Simulation summary

[SevenNet-l3i5 (machine-learned potential)] Y₂CN₂O₂ (P3̄m1): volume of the unit cell (7 atoms) = 99.87 Å³, volume per atom = 14.27 Å³
[DFT (PBEsol)] SrCd4S5 (R-3m): unit-cell volume (hexagonal axes, Z = 3) = 629.1 Å³